| Compound | Symmetry | Method | Result |
|---|---|---|---|
| NaMnVF6 | No. 163 | PBE | volume of the conventional unit cell (Z = 2) 231.8 Å³ |
| TiNbSi2 | Immm | PBE | volume of the conventional unit cell 122.3 Å³; number of formula units Z 2 |
| SrCuF4 | No. 140 | r2SCAN | volume of the conventional unit cell 339.3 Å³; number of formula units Z 4 |
| BTaO4 | I41/amd | r2SCAN+D3(BJ) | volume of the conventional unit cell (Z = 4) 211.1 Å³ |
| Ta4NbRe3 | Pmmm | r2SCAN | volume of the conventional unit cell 132.4 Å³; number of atoms in the cell 8 |
| calcite LuBO3 | R-3c | AM05 | volume of the conventional unit cell (hexagonal axes, 30 atoms) 337.7 Å³ |
| Cs2Li2SSe | No. 99 | PET-MAD-S 1.6 (machine-learned potential) | volume of the conventional unit cell 163.9 Å³; number of formula units Z 1; volume per atom 27.32 Å³ |
| L12 LaPd3 | Pm-3m | HSEsol | volume of the conventional unit cell 71.48 Å³; number of formula units Z 1 |
| Nb3Mo2Co | No. 123 | r2SCAN | volume of the conventional unit cell (Z = 1) 95.29 Å³; volume per atom 15.88 Å³ |
| LaAg4Cd7 | I41/a | PBEsol | volume of the conventional unit cell (Z = 4) 988.8 Å³ |
| TiMo2Al | No. 225 | MACE-MPA-0 (machine-learned potential) | volume of the conventional unit cell 245.5 Å³; number of formula units Z 4; volume per atom 15.35 Å³ |
| Li2PbI4 | No. 12 | rev-vdW-DF2 | volume of the conventional unit cell (14 atoms) 528.5 Å³; volume per atom 37.75 Å³ |